DFT results

formula  space group  theory  cell volume V (14 atoms) [Å³]
Mg2Ga2Al3  C2/m  PET-OMat-S (machine-learned potential)  263.3